Ti3Pt5 in Ibam, (010) surface, ending in half a plane of Pt over half a plane of Pt and Ti by r2SCAN meta-GGA => outward relaxation of surface Pt atoms relative to the slab center -0.20 angstrom
AsTeSe4 in C2/m, (100) surface, ending in 2 Se over AsTe by r2SCAN+rVV10 => outward relaxation of surface Se atoms relative to the slab center 0.00 angstrom
Ca2MnVO6 (calcium manganese vanadium oxide) in P21/m, (1 2 -1) slab, top layer half a layer of O, then half a layer of O and O by r2SCAN+U => outward relaxation of surface O atoms relative to the slab center -0.14 angstrom
intermetallic SrPd2GaAl in P4/nmm, (1 0 1) slab, top layer half a layer of Sr, then PdGa by r2SCAN meta-GGA => outward relaxation of surface Sr atoms relative to the slab center -0.18 angstrom
AgPdGaO4 (silver palladium gallium oxide) in Imma, (1 1 0) slab, top layer half a layer of Ag, then 2 O by r2SCAN meta-GGA => outward relaxation of surface Ag atoms relative to the slab center -0.46 angstrom
Sc5Sb4Te in I4/m, (3 1 0) slab, top layer Sc5Sb4Te, then Sc5Sb4Te by r2SCAN+rVV10 => outward relaxation of surface Sc atoms relative to the slab center -0.19 angstrom, outward relaxation of surface Sb atoms relative to the slab center 0.16 angstrom, outward relaxation of surface Te atoms relative to the slab center 0.15 angstrom
neodymium perchlorate (Nd(ClO4)3) in P63/m, (10-11) slab, top layer O (out of 4 O), then O (out of ClO), O (out of ClO), Cl (out of ClO), O, Cl (out of ClO), 3 O (out of 4 O) and O by r2SCAN meta-GGA => outward relaxation of surface O atoms relative to the slab center 0.04 angstrom
intermetallic Ba6PdAg in P-31c, (10-10) slab, top layer Ba4Ag, then Ba4Pd2 by r2SCAN meta-GGA => outward relaxation of surface Ba atoms relative to the slab center -0.05 angstrom, outward relaxation of surface Ag atoms relative to the slab center 0.13 angstrom
Na2VO(P2O7) in P21/c, (100) surface, ending in O (out of NaO) over Na (out of NaO) and OP by r2SCAN+U => outward relaxation of surface O atoms relative to the slab center 0.02 angstrom
Ba2CaReO6 in P-1, (100) surface, ending in half a plane of Ca over BaO2 by r2SCAN meta-GGA => outward relaxation of surface Ca atoms relative to the slab center -0.15 angstrom
magnesium nitride (Mg3N2) in Ia-3, (2 0 1) slab, top layer half a layer of Mg, then Mg (out of Mg2N), N, MgN (out of Mg2N), half a layer of Mg and Mg by r2SCAN meta-GGA => outward relaxation of surface Mg atoms relative to the slab center -0.26 angstrom
Ca2ScGaTe5 (calcium scandium gallium telluride) in Cmc21, (1 0 0) slab, top layer Ca2ScGaTe5, then Ca2ScGaTe5 by r2SCAN+rVV10 => outward relaxation of surface Ca atoms relative to the slab center -0.38 angstrom, outward relaxation of surface Sc atoms relative to the slab center -0.52 angstrom, outward relaxation of surface Ga atoms relative to the slab center -0.37 angstrom
FeMo3S4 in P-1, (010) surface, ending in FeS over S by r2SCAN meta-GGA => outward relaxation of surface Fe atoms relative to the slab center -0.99 angstrom, outward relaxation of surface S atoms relative to the slab center 0.10 angstrom
Sc3Si (scandium silicide) in P42/n, (1 1 0) slab, top layer Sc, then Sc and Si by r2SCAN meta-GGA => outward relaxation of surface Sc atoms relative to the slab center -0.14 angstrom
intermetallic Ni2CuAl3 in P4/mmm, (0 0 1) slab, top layer half a layer of Cu, then Al by r2SCAN meta-GGA => outward relaxation of surface Cu atoms relative to the slab center -0.11 angstrom
Gd3ONSe2 in C2/m, (2 0 -1) slab, top layer O, then Gd by r2SCAN meta-GGA => outward relaxation of surface O atoms relative to the slab center -0.12 angstrom